Task: estimate the r2SCAN+rVV10 result for BaBi2S4 in P-6.
Answer: theoretical least direct gap with spin-orbit coupling 1.02 eV